Task: estimate the r2SCAN with HSE06 band edges result for sulfur-site chlorine (Cl<sub>S</sub>) in ordered MgSe<sub>0.5</sub>S<sub>0.5</sub> (R-3m, #166) (under the most favorable growth conditions for the defect).
Answer: defect formation energy ΔH<sub>D</sub>,q (q = +1, E<sub>F</sub> = E<sub>V</sub>) -1.83 eV and defect formation energy ΔH<sub>D</sub>,q (q = 0, E<sub>F</sub> = E<sub>V</sub>) 1.04 eV

Q: What does r2SCAN with HSE06 band edges give for S vacancy in La3ONS2 (C2/m) (site 4i at 0.37 0 0.52, in the growth that favours it most) (remark: further charges may be stable)?
A: The defect formation energy ΔH<sub>D</sub>,q (q = +2, E<sub>F</sub> = E<sub>V</sub>) is -3.34 eV, the defect formation energy ΔH<sub>D</sub>,q (q = +1, E<sub>F</sub> = E<sub>V</sub>) is -1.61 eV and the defect formation energy ΔH<sub>D</sub>,q (q = 0, E<sub>F</sub> = E<sub>V</sub>) is 1.07 eV.

Task: estimate the r2SCAN with HSE06 band edges result for O vacancy in Zn2TiO4 (P4322) (site 8d at 0.02 0.26 0.25, in the growth that favours it most) (remark: further charges may be stable).
Answer: defect formation energy ΔH<sub>D</sub>,q (q = +2, E<sub>F</sub> = E<sub>V</sub>) -4.19 eV, defect formation energy ΔH<sub>D</sub>,q (q = +1, E<sub>F</sub> = E<sub>V</sub>) -1.05 eV and defect formation energy ΔH<sub>D</sub>,q (q = 0, E<sub>F</sub> = E<sub>V</sub>) 1.42 eV

Q: What does r2SCAN with HSE06 band edges give for neodymium-site magnesium (Mg<sub>Nd</sub>) in NdBi<sub>2</sub>O<sub>4</sub>I (P4/mmm, #123) (under the most favorable growth conditions for the defect) (remark: further charges may be stable)?
A: The defect formation energy ΔH<sub>D</sub>,q (q = +1, E<sub>F</sub> = E<sub>V</sub>) is 2.40 eV and the defect formation energy ΔH<sub>D</sub>,q (q = -1, E<sub>F</sub> = E<sub>V</sub>) is 2.89 eV.

Q: What does r2SCAN with HSE06 band edges give for an interstitial hydrogen atom (H<sub>i</sub>) in YSeF (P2<sub>1</sub>/m, #11) (under the most favorable growth conditions for the defect)?
A: The defect formation energy ΔH<sub>D</sub>,q (q = +1, E<sub>F</sub> = E<sub>V</sub>) is 0.32 eV, the defect formation energy ΔH<sub>D</sub>,q (q = 0, E<sub>F</sub> = E<sub>V</sub>) is 2.73 eV, the defect formation energy ΔH<sub>D</sub>,q (q = -1, E<sub>F</sub> = E<sub>V</sub>) is 3.62 eV, the defect formation energy ΔH<sub>D</sub>,q (q = -2, E<sub>F</sub> = E<sub>V</sub>) is 6.91 eV and the defect formation energy ΔH<sub>D</sub>,q (q = -3, E<sub>F</sub> = E<sub>V</sub>) is 10.65 eV.

Task: estimate the r2SCAN with HSE06 band edges result for boron-site silicon (Si<sub>B</sub>) in AgBO<sub>2</sub> (Cc, #9) (in equilibrium with the host's decomposition products).
Answer: defect formation energy ΔH<sub>D</sub>,q (q = +1, E<sub>F</sub> = E<sub>V</sub>) 2.78 eV, defect formation energy ΔH<sub>D</sub>,q (q = 0, E<sub>F</sub> = E<sub>V</sub>) 3.52 eV and defect formation energy ΔH<sub>D</sub>,q (q = -1, E<sub>F</sub> = E<sub>V</sub>) 4.71 eV

Q: What does r2SCAN with HSE06 band edges give for Y on Ba's site in BaTaF7 (Pa-3) (site 4b at 0.5 0.5 0.5, in the growth that favours it most) (remark: further charges may be stable)?
A: The defect formation energy ΔH<sub>D</sub>,q (q = +1, E<sub>F</sub> = E<sub>V</sub>) is -5.32 eV.

Q: What does r2SCAN with HSE06 band edges give for an oxygen monovacancy (V<sub>O</sub>) in AgC<sub>3</sub>O<sub>5</sub>N<sub>5</sub> (P2<sub>1</sub>/c, #14) (4e site (0.1, 0.66, 0.47), in equilibrium with the decomposition products of the host) (remark: Its formation energy is below zero at every Fermi level, so either the crystal takes up this defect in bulk, or a competing phase that would limit it isn't listed)?
A: The defect formation energy ΔH<sub>D</sub>,q (q = +1, E<sub>F</sub> = E<sub>V</sub>) is -1.89 eV and the defect formation energy ΔH<sub>D</sub>,q (q = 0, E<sub>F</sub> = E<sub>V</sub>) is -1.16 eV.

Q: What does r2SCAN with HSE06 band edges give for Y vacancy in SrYF5 (C2/c) (in the growth that favours it most)?
A: The defect formation energy ΔH<sub>D</sub>,q (q = +2, E<sub>F</sub> = E<sub>V</sub>) is 3.54 eV, the defect formation energy ΔH<sub>D</sub>,q (q = 0, E<sub>F</sub> = E<sub>V</sub>) is 5.85 eV, the defect formation energy ΔH<sub>D</sub>,q (q = -1, E<sub>F</sub> = E<sub>V</sub>) is 7.59 eV, the defect formation energy ΔH<sub>D</sub>,q (q = -2, E<sub>F</sub> = E<sub>V</sub>) is 9.48 eV and the defect formation energy ΔH<sub>D</sub>,q (q = -3, E<sub>F</sub> = E<sub>V</sub>) is 12.20 eV.

Task: estimate the r2SCAN with HSE06 band edges result for Cu on C's site in 3C-SiC (F-43m) (in the growth that favours it most) (remark: further charges may be stable).
Answer: defect formation energy ΔH<sub>D</sub>,q (q = +3, E<sub>F</sub> = E<sub>V</sub>) 1.77 eV, defect formation energy ΔH<sub>D</sub>,q (q = +2, E<sub>F</sub> = E<sub>V</sub>) 2.80 eV, defect formation energy ΔH<sub>D</sub>,q (q = 0, E<sub>F</sub> = E<sub>V</sub>) 6.08 eV and defect formation energy ΔH<sub>D</sub>,q (q = -1, E<sub>F</sub> = E<sub>V</sub>) 8.73 eV

Task: estimate the r2SCAN with HSE06 band edges result for zinc-site chromium (Cr<sub>Zn</sub>) in ZnBe<sub>2</sub>S<sub>3</sub> (Fdd2, #43) (under the most favorable growth conditions for the defect).
Answer: defect formation energy ΔH<sub>D</sub>,q (q = +2, E<sub>F</sub> = E<sub>V</sub>) -0.53 eV, defect formation energy ΔH<sub>D</sub>,q (q = +1, E<sub>F</sub> = E<sub>V</sub>) -0.24 eV, defect formation energy ΔH<sub>D</sub>,q (q = 0, E<sub>F</sub> = E<sub>V</sub>) 1.04 eV and defect formation energy ΔH<sub>D</sub>,q (q = -1, E<sub>F</sub> = E<sub>V</sub>) 3.79 eV

Q: What does r2SCAN+rVV10 with HSE06 band edges give for F on Se's site in Ag2CdSiSe3S (Cm) (site 2a at 0.67 0 0.24, in the growth that favours it most) (remark: further charges may be stable)?
A: The defect formation energy ΔH<sub>D</sub>,q (q = +1, E<sub>F</sub> = E<sub>V</sub>) is 0.55 eV and the defect formation energy ΔH<sub>D</sub>,q (q = -1, E<sub>F</sub> = E<sub>V</sub>) is 3.47 eV.

Q: What does r2SCAN with HSE06 band edges give for a magnesium monovacancy (V<sub>Mg</sub>) in MgGe<sub>2</sub>O<sub>5</sub> (P-1, #2) (under the most favorable growth conditions for the defect)?
A: The defect formation energy ΔH<sub>D</sub>,q (q = +2, E<sub>F</sub> = E<sub>V</sub>) is 2.38 eV, the defect formation energy ΔH<sub>D</sub>,q (q = -1, E<sub>F</sub> = E<sub>V</sub>) is 5.32 eV and the defect formation energy ΔH<sub>D</sub>,q (q = -2, E<sub>F</sub> = E<sub>V</sub>) is 7.39 eV.

Q: What does r2SCAN with HSE06 band edges give for interstitial H in Ti2O(PO4)2 (P-1) (in the growth that favours it most)?
A: The defect formation energy ΔH<sub>D</sub>,q (q = +1, E<sub>F</sub> = E<sub>V</sub>) is -2.33 eV, the defect formation energy ΔH<sub>D</sub>,q (q = 0, E<sub>F</sub> = E<sub>V</sub>) is 1.16 eV and the defect formation energy ΔH<sub>D</sub>,q (q = -1, E<sub>F</sub> = E<sub>V</sub>) is 5.93 eV.

Task: estimate the r2SCAN with HSE06 band edges result for C on O's site in Dy2O3 (Ia-3) (in the growth that favours it most).
Answer: defect formation energy ΔH<sub>D</sub>,q (q = +4, E<sub>F</sub> = E<sub>V</sub>) -7.08 eV, defect formation energy ΔH<sub>D</sub>,q (q = +3, E<sub>F</sub> = E<sub>V</sub>) -4.71 eV, defect formation energy ΔH<sub>D</sub>,q (q = +2, E<sub>F</sub> = E<sub>V</sub>) -2.30 eV, defect formation energy ΔH<sub>D</sub>,q (q = +1, E<sub>F</sub> = E<sub>V</sub>) 0.72 eV, defect formation energy ΔH<sub>D</sub>,q (q = -1, E<sub>F</sub> = E<sub>V</sub>) 6.95 eV and defect formation energy ΔH<sub>D</sub>,q (q = -2, E<sub>F</sub> = E<sub>V</sub>) 11.09 eV

Task: estimate the r2SCAN+rVV10 with HSE06 band edges result for an interstitial hydrogen atom (H<sub>i</sub>) in ordered Mg<sub>0.75</sub>Cd<sub>0.25</sub>Te (P-43m, #215) (under the most favorable growth conditions for the defect).
Answer: defect formation energy ΔH<sub>D</sub>,q (q = -1, E<sub>F</sub> = E<sub>V</sub>) 3.41 eV